tetragonal Fr2AsOF5 [I4mm] by DFT (PBEsol) (remark: doubtful: the cell isn't fully relaxed) => unit-cell volume 384.6 Å³, number of atoms in the cell 18
MgCdTe2 [Cm] by SevenNet-l3i5 (machine-learned potential) => cell volume 1135 Å³, number of formula units Z 8